Simulation summary

formula & space group & method & C11 [GPa] & C12 [GPa] & C13 [GPa] & C33 [GPa] & C44 [GPa] & C66 [GPa] \\
\hline
Nb₂NiCu & P4/mmm & r²SCAN & 217 & 205 & 144 & 283 & 109 & 78.4 \\